First-principles data

## half-Heusler AlLiSi
r2SCAN results
mass density: 1.97 g/cm3
E_hull (compound itself excluded from the hull): 152 meV per atom
crystal binding energy relative to isolated atoms: 3.38 eV atom⁻¹

## LiKSi₂O₅ (space group P2₁, #4)
r2SCAN results
mass density: 2.57 g/cm3
E_hull (compound itself excluded from the hull): -16 meV per atom
crystal binding energy relative to isolated atoms: 5.69 eV atom⁻¹

## ZnRh₂KP (space group P4/nmm, #129)
r2SCAN results
mass density: 5.09 g/cm3
E_hull (compound itself excluded from the hull): -17 meV per atom
crystal binding energy relative to isolated atoms: 3.95 eV atom⁻¹
DOS at the Fermi level: 0.22 per eV per atom

## SnPtIr₅Ti (space group P4/mmm, #123)
r2SCAN results
mass density: 18.32 g/cm3
E_hull (compound itself excluded from the hull): 80 meV per atom
crystal binding energy relative to isolated atoms: 6.63 eV atom⁻¹
DOS at the Fermi level: 0.61 per eV per atom

## Pd₃Mg (space group I4/mmm, #139)
PBEsol results
mass density: 9.537 g/cm3
mean nearest-neighbour (NN) spacing: 2.756 Å
cell length a: 3.937 Å
length of lattice vector c: 7.717 Å
average Mg-site bond length (12 nearest neighbors): 2.766 Å

## In2AlSb3 (space group I-4m2)
PBEsol results
mass density: 5.257 g/cm3
mean nearest-neighbour (NN) spacing: 2.751 Å
cell length a: 4.530 Å
length of lattice vector c: 19.15 Å
average In-site bond length (4 nearest neighbors): 2.809 Å

## WSn₂MgO₆ (space group R3, #146)
r2SCAN results
mass density: 5.46 g/cm3
E_hull (compound itself excluded from the hull): 74 meV per atom
crystal binding energy relative to isolated atoms: 5.40 eV atom⁻¹

## Mo3SiP2 (space group P-6m2)
r2SCAN results
mass density: 7.19 g/cm3
E_hull (compound itself excluded from the hull): 42 meV per atom
crystal binding energy relative to isolated atoms: 5.30 eV atom⁻¹
DOS at the Fermi level: 0.48 per eV per atom

## Cs₂PoO₃ (space group P321, #150)
r2SCAN results
mass density: 5.36 g/cm3
E_hull (compound itself excluded from the hull): -67 meV per atom
crystal binding energy relative to isolated atoms: 3.43 eV atom⁻¹

## Th₂La₂O₇ (space group P4̄m2, #115)
r2SCAN results
mass density: 7.85 g/cm3
E_hull (compound itself excluded from the hull): 61 meV per atom
crystal binding energy relative to isolated atoms: 7.50 eV atom⁻¹

## VTiCaO₅ (space group Pmn2₁, #31)
r2SCAN results
mass density: 3.60 g/cm3
E_hull (compound itself excluded from the hull): 7 meV per atom
crystal binding energy relative to isolated atoms: 6.36 eV atom⁻¹

## CrVO3 (space group C2/c)
PBE results
mass density: 4.53 g/cm3
E_hull (compound itself excluded from the hull): 118 meV per atom
crystal binding energy relative to isolated atoms: 5.78 eV atom⁻¹
DOS at the Fermi level: 0.11 per eV per atom

## PdZn3 (space group I4/mmm)
r2SCAN results
mass density: 9.05 g/cm3
E_hull (compound itself excluded from the hull): -11 meV per atom
crystal binding energy relative to isolated atoms: 2.51 eV atom⁻¹
DOS at the Fermi level: 0.20 per eV per atom

## NaTe (space group I4/mcm)
r2SCAN results
mass density: 4.27 g/cm3
crystal binding energy relative to isolated atoms: 2.50 eV atom⁻¹
DOS at the Fermi level: 0.26 per eV per atom

## Cs4Pb3P4S15 (space group P1)
r2SCAN results
mass density: 3.69 g/cm3
crystal binding energy relative to isolated atoms: 3.46 eV atom⁻¹

## PCl₆I (space group P4̄2₁m, #113)
r²SCAN+rVV10 results
mass density: 2.56 g/cm3
E_hull (compound itself excluded from the hull): -19 meV per atom
crystal binding energy relative to isolated atoms: 2.32 eV atom⁻¹
expt.: density = 2.53 g/cm³ (tetragonal, single crystal, X-ray density from lattice constants, X-ray diffraction)

## ScPd4AuGe (space group P4/mmm)
r2SCAN results
mass density: 10.77 g/cm3
crystal binding energy relative to isolated atoms: 4.67 eV atom⁻¹
DOS at the Fermi level: 0.19 per eV per atom

## RePt4 (space group I4/m)
r2SCAN results
mass density: 21.38 g/cm3
crystal binding energy relative to isolated atoms: 6.16 eV atom⁻¹
DOS at the Fermi level: 0.59 per eV per atom

## PtNa₂Se₂ (space group Cmc2₁, #36)
rev-vdW-DF2 results
mass density: 5.87 g/cm3
E_hull (compound itself excluded from the hull): -20 meV per atom

## Al₃GaRu₂ (space group C2, #5)
r2SCAN results
mass density: 7.09 g/cm3
E_hull (compound itself excluded from the hull): -5 meV per atom
crystal binding energy relative to isolated atoms: 5.06 eV atom⁻¹

## OsO₄ (space group C2/c, #15)
r2SCAN results
mass density: 5.23 g/cm3
E_hull (compound itself excluded from the hull): -174 meV per atom
crystal binding energy relative to isolated atoms: 4.92 eV atom⁻¹
expt.: density = 4.906 g/cm³ (monoclinic, 295 K)

## Ni₂RbN (space group Fd3̄m, #227)
r2SCAN results
mass density: 4.94 g/cm3
E_hull (compound itself excluded from the hull): 121 meV per atom
crystal binding energy relative to isolated atoms: 3.66 eV atom⁻¹
DOS at the Fermi level: 0.27 per eV per atom

## Mo₃Zn₂O₈ (space group R3m, #160)
r²SCAN+D4 results
mass density: 6.09 g/cm3
E_hull (compound itself excluded from the hull): 50 meV per atom

## Al₃Pd₄Mg (space group Im3̄m, #229)
r2SCAN results
mass density: 7.61 g/cm3
E_hull (compound itself excluded from the hull): 16 meV per atom
crystal binding energy relative to isolated atoms: 4.48 eV atom⁻¹
DOS at the Fermi level: 0.31 per eV per atom

## LiRbTeO₄ (space group P2₁/m, #11)
r²SCAN+rVV10 results
mass density: 4.53 g/cm3
E_hull (compound itself excluded from the hull): 31 meV per atom
crystal binding energy relative to isolated atoms: 3.96 eV atom⁻¹

## GdNa₃F₆ (space group P2₁/m, #11)
r²SCAN+rVV10 results
mass density: 4.45 g/cm3
E_hull (compound itself excluded from the hull): 63 meV per atom
crystal binding energy relative to isolated atoms: 4.83 eV atom⁻¹

## antifluorite Na₂Se (space group Fm3̄m, #225), biaxial ε_∥ = +3%, (001) plane
PBEsol results
mass density: 2.556 g/cm3
mean nearest-neighbour (NN) spacing: 2.978 Å
minimum first-shell coordination distance d_min of Na: 2.978 Å
maximum first-shell bond length around sodium: 2.978 Å
lattice strain Δd/d_0 of the (001) planes: -1.841 %
expt.: unstrained Na2Se (Fm-3m): density = 2.62 g/cm³ (298 K)

## PdCaH (space group Pmma, #51)
r2SCAN results
mass density: 5.39 g/cm3
crystal binding energy relative to isolated atoms: 3.45 eV atom⁻¹
DOS at the Fermi level: 0.248 per eV per atom

## ZrFeCsTe₃ (space group Cmcm, #63)
r²SCAN+rVV10 results
mass density: 5.74 g/cm3
crystal binding energy relative to isolated atoms: 4.08 eV atom⁻¹
DOS at the Fermi level: 0.379 per eV per atom

## Y4GeS3 (space group R-3m)
r2SCAN results
mass density: 4.86 g/cm3
E_hull (compound itself excluded from the hull): 61 meV per atom
crystal binding energy relative to isolated atoms: 5.63 eV atom⁻¹
DOS at the Fermi level: 0.26 per eV per atom

## Zn₂CuIrLi₂ (space group P3̄m1, #164)
r2SCAN results
mass density: 8.48 g/cm3
crystal binding energy relative to isolated atoms: 3.10 eV atom⁻¹
DOS at the Fermi level: 0.29 per eV per atom

## CuLa₂CsSe₄ (space group Cmcm, #63)
r²SCAN+rVV10 results
mass density: 5.48 g/cm3
E_hull (compound itself excluded from the hull): -13 meV per atom
crystal binding energy relative to isolated atoms: 4.86 eV atom⁻¹